Simulation summary

tetragonal CrCu2Se4 (I-42m) / r2SCAN+rVV10 / hole eff. mass (ab plane) 0.53 mₑ / effective mass of holes in the c direction 45 mₑ
trigonal F6NaTcTl (P-31c) / r2SCAN meta-GGA / hole eff. mass (ab plane) 17 mₑ